DFT results

DFT (r2SCAN) run on Sn4Rh3MgLa2 (space group P-4m2) finished: occupation n_5s per Sn atom = 1.4, occupied Sn 5s band centre relative to EF = -7.69 eV, occupation n_5p per Sn atom = 2.8, occupied Sn 5p band centre relative to EF = -2.69 eV